{"formula": "RbO3", "sg": "P21", "xc": "r²SCAN", "calculated electronic band gap E_g in the nonpolar reference state [eV]": 1.57}
{"formula": "Sr2ZnSbAs", "sg": "Cmc21, No. 36", "xc": "r2SCAN+rVV10", "calculated electronic band gap E_g in the nonpolar reference state [eV]": 0.67}
{"formula": "Zn2InPN4", "sg": "Pmn21, No. 31", "xc": "r²SCAN", "calculated electronic band gap E_g in the nonpolar reference state [eV]": 0.64}
{"formula": "Ba2TmInSe5", "sg": "Cmc21, No. 36", "xc": "r2SCAN+rVV10", "remark": "4f levels left out", "calculated electronic band gap E_g in the nonpolar reference state [eV]": 0.33}
{"formula": "Mg2AsN3", "sg": "Cmc21, No. 36", "xc": "r²SCAN", "calculated electronic band gap E_g in the nonpolar reference state [eV]": 2.46}